alpha-GaN, lithium–lithium complex (Li(Ga)–Li(Ga)) by r2SCAN (remark: the host may rearrange around Li_Ga–Li_Ga(-1)) → metastable (-/2-) double acceptor level above the valence band 0.83 eV
monoclinic ZrO2 [P21/c, No. 14], nitrogen–chlorine complex (N(O)–Cl(O)) by HSE06 (remark: Cl_O–N_O(+5) may not be converged) → metastable (5+/4+) transition level above the valence band 1.43 eV, metastable (5+/4+) transition level below the conduction band 3.77 eV
diamond cubic Si [Fd-3m, No. 227], copper–carbon complex (Cu(i)–C(Si)) by HSE06 (remark: C_Si–Cu_i(0) is lower with its parts further apart) → metastable (+/0) donor level above the valence band 1.00 eV, metastable (+/0) donor level below the conduction band 0.14 eV
h-BN, hydrogen–carbon complex (H(i)–C(B)) by r2SCAN → metastable (2+/+) double donor level above the valence band 1.58 eV, metastable (+/0) donor level above the valence band 0.02 eV
β-Ga2O3 [C2/m, No. 12], vacancy–sulfur complex (Vac(O)–S(O)) by r2SCAN → metastable (4+/3+) transition level above the valence band 0.95 eV, metastable (3+/2+) triple donor level above the valence band -0.52 eV, metastable (2+/+) double donor level above the valence band 2.56 eV, metastable (+/0) donor level above the valence band 1.53 eV
ZnGaInO4 [P2/m, No. 10], oxygen vacancy defect, an ordered alloy by r2SCAN → metastable (2+/+) double donor level above the valence band 1.68 eV, metastable (+/0) donor level above the valence band 1.31 eV
ferroelectric orthorhombic HfO2, tantalum–silicon complex (Ta(Hf)–Si(Hf)) by HSE06 (remark: some electrons of Si_Hf–Ta_Hf(-4) may be the host's own; the host may rearrange around Si_Hf–Ta_Hf(-4)) → metastable (3-/4-) transition level above the valence band 5.30 eV, metastable (3-/4-) transition level below the conduction band 0.78 eV, metastable (4-/5-) transition level above the valence band 5.73 eV, metastable (4-/5-) transition level below the conduction band 0.35 eV
zircon-type HfSiO4, phosphorus–aluminum complex (P(Si)–Al(Si)) by r2SCAN (remark: Al_Si–P_Si(-2) has rearranged away from the named sites) → metastable (-/2-) double acceptor level above the valence band 4.23 eV
alpha-BeO, fluorine–fluorine complex (F(O)–F(O)) by HSE06 → metastable (2+/+) double donor level above the valence band 6.90 eV, metastable (2+/+) double donor level below the conduction band 2.67 eV, metastable (+/0) donor level above the valence band 6.56 eV, metastable (+/0) donor level below the conduction band 3.02 eV, metastable (0/-) acceptor level above the valence band 8.22 eV, metastable (0/-) acceptor level below the conduction band 1.36 eV
wurtzite ZnO, sulfur substitutional on oxygen by HSE06 (remark: the host may rearrange around S_O(+2)) → metastable (2+/+) double donor level above the valence band 0.19 eV, metastable (2+/+) double donor level below the conduction band 2.34 eV
wurtzite AlN [P63mc], C on N's site next to Ga on Al's site by r2SCAN → metastable (4+/3+) transition level above the valence band -0.15 eV, metastable (3+/2+) triple donor level above the valence band -0.36 eV